Calculated properties

DFT (r2SCAN) gives SrAuIn (P-6m2) a bare Drude plasma energy of 5.17 eV, a minimum unscreened plasma energy over polarizations of 5.05 eV, a localised surface plasmon Q factor (−ε1/ε2) for 633 nm light of 0.70, a solar absorptance at zero transmittance of 34 % and a luminous transmittance of a 10 nm thick film of 42 %.